Computed values

Within G₀W₀@r2SCAN, Mg₂TiNi₂ in P-3m1 is found to have a τ_e at 2 eV (G₀W₀) of 4.4 fs, an electron IMFP at 2 eV (G0W0) of 1.0 nm, an electron IMFP at 5 eV (G0W0) of 0.9 nm, a G0W0 quasiparticle lifetime of holes 2 eV below the Fermi level of 4.5 fs and a G0W0 hole inelastic mean free path at 2 eV of 0.5 nm.

KMg2Bi2 in I4/mmm was studied in G₀W₀@r2SCAN, where its τ_e at 2 eV (G₀W₀) equals 10.4 fs, its electron IMFP at 2 eV (G0W0) equals 6.2 nm, its electron IMFP at 5 eV (G0W0) equals 1.8 nm, its G0W0 quasiparticle lifetime of holes 2 eV below the Fermi level equals 1.8 fs and its G0W0 hole inelastic mean free path at 2 eV equals 0.8 nm.